Simulation summary

G0W0 from r2SCAN predicts that Ra2DyNbO6 in Fm-3m (remark: 4f levels left out) has an offset of the lowest direct bandgap above the fundamental bandgap in one-shot GW before excitonic corrections of 0.00 eV.